ordered Sr$_{0.75}$Ca$_{0.25}$O (Pm$\bar{3}$m, No. 221) / TM / volume: 16.5 Å³/atom
Ga$_2$CuAgSe$_4$ (I$\bar{4}$, No. 82) / r²SCAN / field gradient Vzz (Se): -18.3 ×10²¹ V/m² / field gradient's asymmetry (Se): 0.78
MgCaBaAsP (Cmc2$_1$, No. 36) / r2SCAN+rVV10 / hole mass (along c): 0.23 m_e / hole mass (along a): 1.1 m_e / hole mass (along b): 1.4 m_e
Hf$_2$CaF$_{11}$ (Ibam, No. 72) / r²SCAN / field gradient Vzz (Ca): 1.77 ×10²¹ V/m² / field gradient's asymmetry (Ca): 0.18 / quadrupole coupling size (Ca): 1.74 MHz / highest NQR line (Ca): 0.373 MHz / field gradient Vzz (Hf): -18.5 ×10²¹ V/m² / field gradient's asymmetry (Hf): 0.75
ordered Sr$_{0.5}$Ca$_{0.5}$RuSi$_{0.25}$Ge$_{0.75}$ (I4mm, No. 107), ε$_{biax}$ = +2.4% in the (001) plane / HSE / volume: 22.3 Å³/atom
SrMo$_2$O$_{16}$P$_4$ (P2$_1$/c, No. 14) / r2SCAN+U / rms displacement at 298 K (Sr, a): 0.094 Å / rms displacement at 298 K (Sr, b): 0.098 Å / rms displacement at 298 K (Sr, c): 0.100 Å / rms displacement at 298 K (Mo, a): 0.066 Å / rms displacement at 298 K (Mo, b): 0.070 Å / rms displacement at 298 K (Mo, c): 0.065 Å
Bi2Te3 on PbI2 / r2SCAN+rVV10 with HSE06 band edges / electron barrier from the lower sheet into the upper: -0.730 eV
Sn$_2$Cs$_2$O$_3$ (I2$_1$3, No. 199) / r2SCAN+rVV10 / calculated band gap: 1.69 eV
Pd$_3$Pt$_3$Mn$_2$ (P1, No. 1), at the lattice parameters of Mn$_2$Pt$_3$Ni$_3$ / MS-PBEl / density of states within about 0.4 eV of the Fermi level: 0.727 states/eV per atom / largest spin moment on one atom: 3.478 μB
Mo$_3$NbTi$_2$ (Amm2, No. 38), (010)-oriented surface, 8.7 Å thick layer / r²SCAN / density of states within about 0.2 eV of the Fermi level: 1.220 states/eV per atom
PdSe$_2$/SnS van der Waals heterostructure / r2SCAN+rVV10 with HSE06 band edges / electron barrier from the lower sheet into the upper: -0.560 eV
BiSF (Pnma, No. 62) / r2SCAN + spin-orbit coupling / undoped carriers of each sign (900 K): 8.5e+15 per cm³